{"formula": "RbC6O2Br4", "sg": "P212121", "xc": "r²SCAN shifted to the HSE06 gap", "linear absorption coefficient (direct transitions, 589 nm) [per μm]": 0.00}
{"formula": "FrK2As", "sg": "Fm-3m, #225", "xc": "r²SCAN+rVV10 shifted to the HSE06 gap", "linear absorption coefficient (direct transitions, 589 nm) [per μm]": 14, "ideal solar cell efficiency η (thickness L = 0.5 μm, direct absorption) [%]": 31.5}
{"formula": "Mg6MnS8", "sg": "Fm-3m, #225", "xc": "r²SCAN shifted to the HSE06 gap", "linear absorption coefficient (direct transitions, 589 nm) [per μm]": 15, "ideal solar cell efficiency η (thickness L = 0.5 μm, direct absorption) [%]": 19.6}
{"formula": "MgAgAs-type LuAuSn", "xc": "r²SCAN shifted to the HSE06 gap", "linear absorption coefficient (direct transitions, 589 nm) [per μm]": 47, "ideal solar cell efficiency η (thickness L = 0.5 μm, direct absorption) [%]": 0.1}
{"formula": "CuAlCr4Se8", "sg": "F-43m, #216", "xc": "r²SCAN shifted to the HSE06 gap", "linear absorption coefficient (direct transitions, 589 nm) [per μm]": 16, "ideal solar cell efficiency η (thickness L = 0.5 μm, direct absorption) [%]": 20.5}
{"formula": "Er3Cu3Sb4", "sg": "I-43d", "xc": "r²SCAN shifted to the HSE06 gap", "linear absorption coefficient (direct transitions, 589 nm) [per μm]": 56, "ideal solar cell efficiency η (thickness L = 0.5 μm, direct absorption) [%]": 18.6}
{"formula": "FrPoF6", "sg": "R-3m, #166", "xc": "r²SCAN shifted to the HSE06 gap", "linear absorption coefficient (direct transitions, 589 nm) [per μm]": 0.00}
{"formula": "ZrIrZnAl", "sg": "F-43m, #216", "xc": "r²SCAN shifted to the HSE06 gap", "linear absorption coefficient (direct transitions, 589 nm) [per μm]": 52, "ideal solar cell efficiency η (thickness L = 0.5 μm, direct absorption) [%]": 3.6}
{"formula": "TiRuOsSi", "sg": "F-43m, #216", "xc": "r²SCAN shifted to the HSE06 gap", "linear absorption coefficient (direct transitions, 589 nm) [per μm]": 5.2, "ideal solar cell efficiency η (thickness L = 0.5 μm, direct absorption) [%]": 6.4}